Simulation summary

* orthorhombic CuCoPtS4 [No. 74]: r²SCAN phonon entropy at 50 K 10.5 J/(mol K), phonon entropy at 100 K 41.3 J/(mol K), phonon entropy at 200 K 112.0 J/(mol K), phonon entropy at 298 K 168.7 J/(mol K), phonon entropy at 600 K 281.4 J/(mol K), phonon entropy at 1000 K 368.9 J/(mol K)
* monoclinic BaTiO3 [No. 11]: r²SCAN phonon entropy at 50 K 14.5 J/(mol K), phonon entropy at 100 K 40.0 J/(mol K), phonon entropy at 200 K 84.5 J/(mol K), phonon entropy at 298 K 119.5 J/(mol K), phonon entropy at 600 K 195.0 J/(mol K), phonon entropy at 1000 K 256.0 J/(mol K) [experiment: BaTiO3 (P4mm): standard entropy 25.8 cal/(mol K) (298 K)]
* HgCd2S3 [Cmc21]: r2SCAN+rVV10 phonon entropy at 50 K 51.6 J/(mol K), phonon entropy at 100 K 103.2 J/(mol K), phonon entropy at 200 K 181.2 J/(mol K), phonon entropy at 298 K 234.6 J/(mol K), phonon entropy at 600 K 335.4 J/(mol K), phonon entropy at 1000 K 411.0 J/(mol K)
* monoclinic CuSi2P3 [No. 9]: r²SCAN phonon entropy at 50 K 7.2 J/(mol K), phonon entropy at 100 K 30.0 J/(mol K), phonon entropy at 200 K 82.8 J/(mol K), phonon entropy at 298 K 127.2 J/(mol K), phonon entropy at 600 K 220.8 J/(mol K), phonon entropy at 1000 K 295.2 J/(mol K)
* SrCaSeS [R3m]: r2SCAN+rVV10 phonon entropy at 50 K 12.0 J/(mol K), phonon entropy at 100 K 44.4 J/(mol K), phonon entropy at 200 K 98.8 J/(mol K), phonon entropy at 298 K 135.6 J/(mol K), phonon entropy at 600 K 203.6 J/(mol K), phonon entropy at 1000 K 254.0 J/(mol K)
* Ba5Sb2O2 [P4/mmm]: r2SCAN+rVV10 phonon entropy at 50 K 81.9 J/(mol K), phonon entropy at 100 K 184.5 J/(mol K), phonon entropy at 200 K 317.7 J/(mol K), phonon entropy at 298 K 402.3 J/(mol K), phonon entropy at 600 K 556.2 J/(mol K), phonon entropy at 1000 K 670.5 J/(mol K)
* triclinic CuCo2(PO4)2 [No. 2]: r2SCAN+U phonon entropy at 50 K 12 J/(mol K), phonon entropy at 100 K 51 J/(mol K), phonon entropy at 200 K 139 J/(mol K), phonon entropy at 298 K 217 J/(mol K), phonon entropy at 600 K 394 J/(mol K), phonon entropy at 1000 K 546 J/(mol K)
* tetragonal BaMn2Bi2 [No. 139]: r2SCAN+rVV10 phonon entropy at 50 K 49.0 J/(mol K), phonon entropy at 100 K 108.5 J/(mol K), phonon entropy at 200 K 185.5 J/(mol K), phonon entropy at 298 K 233.5 J/(mol K), phonon entropy at 600 K 319.5 J/(mol K), phonon entropy at 1000 K 383.0 J/(mol K)
* TaBe3 [R-3m]: r²SCAN phonon entropy at 50 K 2.8 J/(mol K), phonon entropy at 100 K 12.4 J/(mol K), phonon entropy at 200 K 36.0 J/(mol K), phonon entropy at 298 K 60.0 J/(mol K), phonon entropy at 600 K 117.2 J/(mol K), phonon entropy at 1000 K 165.2 J/(mol K)
* tetragonal ThNBr [No. 129]: r2SCAN+rVV10 phonon entropy at 50 K 12.3 J/(mol K), phonon entropy at 100 K 35.1 J/(mol K), phonon entropy at 200 K 69.3 J/(mol K), phonon entropy at 298 K 93.9 J/(mol K), phonon entropy at 600 K 141.9 J/(mol K), phonon entropy at 1000 K 179.1 J/(mol K)
* orthorhombic HgZnS2 [No. 26]: r²SCAN phonon entropy at 50 K 29.2 J/(mol K), phonon entropy at 100 K 61.2 J/(mol K), phonon entropy at 200 K 111.6 J/(mol K), phonon entropy at 298 K 147.2 J/(mol K), phonon entropy at 600 K 214.0 J/(mol K), phonon entropy at 1000 K 264.0 J/(mol K)
* CdZnCo2F8 [Cmmm]: r2SCAN+U phonon entropy at 50 K 26 J/(mol K), phonon entropy at 100 K 89 J/(mol K), phonon entropy at 200 K 215 J/(mol K), phonon entropy at 298 K 312 J/(mol K), phonon entropy at 600 K 505 J/(mol K), phonon entropy at 1000 K 654 J/(mol K)